YAl7N8 (Cm) was studied in r²SCAN (remark: signs depend on the cell's orientation), where its second-harmonic coefficient (d32) equals 3.89 pm/V, its second-harmonic coefficient (d33) equals -2.89 pm/V, its second-harmonic coefficient (d13) equals -2.21 pm/V, its second-harmonic coefficient (d12) equals -2.12 pm/V, its second-harmonic coefficient (d31) equals -0.48 pm/V and its second-harmonic coefficient (d11) equals -0.19 pm/V.
CaAl12O19 (P63mc) was studied in r²SCAN (remark: signs depend on the cell's orientation), where its second-harmonic coefficient (d31) equals 0.10 pm/V and its second-harmonic coefficient (d33) equals -0.06 pm/V.
Within r²SCAN, CsGeB3O7 (Pna21) (remark: signs depend on the cell's orientation) is found to have a second-harmonic coefficient (d33) of 1.28 pm/V, a second-harmonic coefficient (d32) of -0.81 pm/V and a second-harmonic coefficient (d31) of -0.36 pm/V.
HfP2Se6 (R3) was studied in r²SCAN (remark: signs depend on the cell's orientation), where its second-harmonic coefficient (d22) equals -8.56 pm/V, its second-harmonic coefficient (d33) equals 2.98 pm/V, its second-harmonic coefficient (d11) equals 0.84 pm/V and its second-harmonic coefficient (d31) equals -0.67 pm/V.
Lu4Zr3O12 (P1) was studied in r²SCAN (remark: signs depend on the cell's orientation), where its second-harmonic coefficient (d32) equals -0.25 pm/V, its second-harmonic coefficient (d14) equals 0.21 pm/V, its second-harmonic coefficient (d23) equals 0.15 pm/V and its second-harmonic coefficient (d13) equals 0.02 pm/V.
Sr2Ag2SeSF2 (P4mm) was studied in r²SCAN (remark: signs depend on the cell's orientation), where its second-harmonic coefficient (d31) equals 1.32 pm/V and its second-harmonic coefficient (d33) equals 0.65 pm/V.